At the DFT (LDA) level, ScAlN2 (P-4m2) shows a unit cell volume of 47.90 Å³ and a number of formula units Z of 1.
According to DFT-r2SCAN, BiV3O9 (C2221) has a cell volume V (Z = 4) of 797.2 Å³ and a volume per atom of 15.33 Å³.
At the r²SCAN+rVV10 level, C17H13NO4 (P21) shows a unit cell volume (70 atoms) of 655.9 Å³.
At the PET-OMat-S+D3(BJ) (machine-learned potential) level, orthorhombic Sb2Se3 shows a unit cell volume of 528.1 Å³ and a number of formula units Z of 4.